First-principles data

* wurtzite InSb in P6₃mc, no. 186: r²SCAN+rVV10 with HSE06 band edges p-type limit of EF − EV -0.77 eV, n-type Fermi-level limit below the conduction band edge -0.72 eV
* Ge(TeO3)2 in P21/c: r²SCAN with HSE06 band edges p-type limit of EF − EV 1.78 eV, n-type Fermi-level limit below the conduction band edge 0.97 eV
* orthorhombic CaGe₂O₅: r²SCAN with HSE06 band edges p-type limit of EF − EV 1.65 eV, n-type Fermi-level limit below the conduction band edge -0.24 eV
* ordered CdTe₀.₅Se₀.₅ in I-42d, no. 122: r²SCAN+rVV10 with HSE06 band edges p-type limit of EF − EV -0.16 eV, n-type Fermi-level limit below the conduction band edge -0.62 eV
* Ag₂ScInO₄ in P-3m1, no. 164: r²SCAN with HSE06 band edges p-type limit of EF − EV -0.42 eV, n-type Fermi-level limit below the conduction band edge -0.29 eV
* Sr₂ScGaS₅ in Cmc2₁, no. 36: r²SCAN with HSE06 band edges (remark: only lower bounds) p-type limit of EF − EV 0.02 eV, n-type Fermi-level limit below the conduction band edge 0.07 eV
* enargite-type Cu₃SbS₄: r²SCAN with HSE06 band edges (remark: only lower bounds) p-type limit of EF − EV -2.42 eV
* InSbS in C2/m, no. 12: r²SCAN+rVV10 with HSE06 band edges p-type limit of EF − EV 0.02 eV, n-type Fermi-level limit below the conduction band edge 0.15 eV
* AuAlSe₂ in Ibam, no. 72: r²SCAN+rVV10 with HSE06 band edges p-type limit of EF − EV -1.08 eV, n-type Fermi-level limit below the conduction band edge 1.30 eV
* LuY₃O₆ in C2, no. 5: r²SCAN with HSE06 band edges (remark: only lower bounds) p-type limit of EF − EV 0.63 eV, n-type Fermi-level limit below the conduction band edge -0.03 eV